| compound | symmetry | system | functional | largest Se–ligand distance in the first coordination shell [Å] | ε<sub>zz</sub> (z normal to the (001) plane) [%] |
|---|---|---|---|---|---|
| Pd<sub>2</sub>SeS<sub>3</sub> | P2<sub>1</sub> | biaxial ε<sub>∥</sub> = -0.8%, (001) plane | r2SCAN+rVV10 | 2.428 | 1.505 |